Calculated properties

[HSE06 with spin-orbit coupling] AgBiHgI6 (R3): HSE06 band-gap energy (SOC included) = 1.74 eV, VBM spin splitting (HSE06) = 1 meV, HSE06 valence-band-edge Rashba constant = 0.03 eV Å, spin splitting at the bottom of the conduction band with the HSE06 hybrid functional = 368 meV, ΔE_valley (VBM, HSE06) = 0.000 meV, direct–fundamental bandgap difference ΔE_g in HSE06 with SOC = 0.14 eV
[HSE06] SbBO₃ (#7): calculated band gap = 4.27 eV
[r2SCAN] K2LiWSb3O12 (P312): crystallographic density D_x = 4.67 g/cm3, decomposition energy ΔE_d (compound minus competing phases) = 48 meV atom⁻¹, cohesive energy (E_coh) = 4.68 eV per atom
[HSE06] Mg2VO3 (P-3m1): calculated band gap = 3.15 eV